KC₂N₃ in C2/c was studied in HSE06+D3, where its calculated minimum direct energy gap equals 4.55 eV and its density ρ equals 2.04 g/cm³.
Sr₂MnInO₅ in Ima2 was studied in r²SCAN+U, where its max. AM spin splitting equals 0.16 eV, its avg. altermagnetic splitting ΔE_avg equals 0.013 eV and its stabilization energy of the best altermagnetic state over the best non-altermagnetic state equals 3.6 meV per magnetic atom.
RbAgF6 in R-3 was studied in r2SCAN meta-GGA, where its E_f equals -1.5 eV atom⁻¹.
Within r2SCAN meta-GGA, BeB₂O₄ in I4̄ is found to have a compression modulus of 227 GPa.
Within G0W0@r²SCAN (with r²SCAN's spin-orbit coupling added), Ba₂HfS₄ in I4/mmm is found to have a calculated lowest direct G₀W₀ quasiparticle gap including SOC of 2.21 eV and a calculated G0W0+SOC direct–fundamental gap difference of 0.16 eV.
Within PBEsol+DMFT at 600 K with no U on the anions, CaMnO₂ in R3̄m (double counting: following, kelvin: 600) is found to have a smaller of the magnetic-ion shares of the valence and conduction band edge states in DMFT, taken as 0 when no gap exists or a wide band sets it of 0.0 %.
Cd₂TiSnO₆ in R3 was studied in PET-OMAD-S (machine-learned potential), where its G_VRH equals 43.06 GPa, its Hill-averaged Young's modulus equals 117.8 GPa, its highest Γ-point phonon frequency of the simulation cell equals 626.7 1/cm, its mixing energy relative to CdTiO₃ and CdSnO₃ in the R3̄ structure equals 32.57 meV per atom, its Poisson's ratio (Voigt–Reuss–Hill average) equals 0.367 and its longitudinal wave velocity of the polycrystalline aggregate equals 5.609 km/s.
Ru₂PtAg in P3m1 was studied in LDA (VWN), where its density of states within about 0.4 eV of the Fermi energy equals 0.705 states/eV per atom.
Within r2SCAN meta-GGA, NiAs-type MnTe is found to have a density ρ of 6.19 g/cm³ and a cohesive energy per atom of 3.31 eV atom⁻¹. Measurements on it find a density of 6.062 g/cm³ (α, NiAs type, 298 K, X-ray unit cell volume) and a cohesive energy of 585 kJ/mol (heats of formation).
B1 HfC (at 4 GPa) was studied in PET-OMAD-S (machine-learned potential), where its compression modulus equals 247 GPa. As measured, HfC (Fm-3m) at ambient pressure has a bulk modulus of 241 GPa (298 K).
NbMo in Pm3̄m was studied in r2SCAN meta-GGA, where its intrinsic resistivity at 300 K equals 4 μΩ-cm.
BaIn₂Po₄ in I422 was studied in the RPA on the volume (on PBEsol's orbitals), where its V_RPA equals 38.86 Å³ per atom.
Within r2SCAN meta-GGA, ZnGeO₃ ilmenite is found to have a compression modulus of 195 GPa.
Within DFT-LDA, an atomically thin sheet of MgBrI in P3m1 (2 layers) is found to have a cleavage energy Ecl of 0.1 J m-2.
K2TaNbO6 in Amm2 was studied in HSE06@PBE, where its calculated Eg^dir equals 3.828 eV.
Within r2SCAN meta-GGA, thortveitite-type Mg2As2O7 in C2/m (-2% uniaxial strain along [100]) is found to have an effective mass of electrons of 0.42 m₀.